We ran r2SCAN+rVV10 on Pd2HfTe2 (I-42d) and found that its unit cell volume is 488.2 Å³, its number of formula units Z is 4 and its volume per atom is 24.41 Å³.
We ran PET-OMAD-S (machine-learned potential) on La4AgAuSi4 (Cm) and found that its volume of the conventional unit cell is 461.0 Å³, its number of atoms in the cell is 20 and its volume per atom is 23.05 Å³.
When In4Ga2P3As3 (Cm) is calculated with PBE, the unit-cell volume (Z = 2) is 624.6 Å³.
When MgYNi2P2 (P-3m1) is calculated with r²SCAN, the cell volume (6 atoms) is 93.67 Å³.
We ran MACE-MPA-0 (machine-learned potential) on R8 Ge and found that its conventional cell volume (hexagonal axes, 24 atoms) is 518.4 Å³ and its volume per atom is 21.60 Å³.
When KInSe2 (R-3m) is calculated with r2SCANh, the unit-cell volume (hexagonal axes, 12 atoms) is 326.0 Å³.
We ran PET-OMAD-S (machine-learned potential) on Ga3NSbAs (Cc) and found that its cell volume (24 atoms) is 473.1 Å³.
When SrZrO3 (Pnma) is calculated with PET-OMat-S (machine-learned potential), the volume of the conventional unit cell is 283.1 Å³ and the number of atoms in the cell is 20.
We ran r2SCAN+U on CoWO4·H2O (P-1) and found that its conventional cell volume (Z = 2) is 212.9 Å³ and its volume per atom is 11.83 Å³.
When LaBiV2O8 (I-4m2) is calculated with PET-MAD-S 1.6 (machine-learned potential), the unit cell volume (24 atoms) is 353.2 Å³.
We ran revPBE+D3 on alpha-TeO2 (P4_12_12) and found that its cell volume (Z = 4) is 176.6 Å³.
We ran r²SCAN on In3PBi2 (P3m1) and found that its volume of the conventional unit cell (6 atoms) is 203.9 Å³.
We ran HSE12s on IrPdCuGa (F-43m) and found that its volume of the unit cell (Z = 4) is 214.8 Å³ and its volume per atom is 13.43 Å³.
When KScO2 (R-3m) is calculated with PBEsol, the unit cell volume (hexagonal axes, 12 atoms) is 162.0 Å³.
We ran r2SCAN+SOC on LaTiN2 (P4/mmm) and found that its unit cell volume (Z = 1) is 58.00 Å³ and its volume per atom is 14.50 Å³.
When Ba2Zn6In (P-3m1) is calculated with SevenNet-l3i5 (machine-learned potential), the volume of the unit cell (Z = 1) is 216.8 Å³.
When Ge4S5 (I4/m) is calculated with r2SCAN+rVV10, the volume of the conventional unit cell (Z = 2) is 349.0 Å³ and the volume per atom is 19.39 Å³.
We ran MACE-MPA-0 (machine-learned potential) on Nb6CoRh (P-4m2) and found that its cell volume (16 atoms) is 268.5 Å³.
When La4RhBr5 (C2/m) is calculated with r2SCAN+rVV10, the cell volume is 1238 Å³ and the number of formula units Z is 4.
We ran PET-OMat-S (machine-learned potential) on Zn2SbMn3O8 (R-3m) (remark: not the ground state) and found that its unit cell volume (hexagonal axes, Z = 3) is 510.4 Å³.
We ran r²SCAN on Sc3Zn4In2 (C2/m) and found that its volume of the unit cell (Z = 4) is 690.1 Å³.
We ran PBEsol on Rh8Pt (I4/mmm) and found that its unit-cell volume (Z = 2) is 246.0 Å³.
We ran r²SCAN on Ba2Tl3Al (P3m1) and found that its volume of the unit cell is 198.4 Å³ and its number of atoms in the cell is 6.
When Tl4Se5Te (I4/m) is calculated with r²SCAN, the cell volume is 563.0 Å³ and the number of atoms in the cell is 20.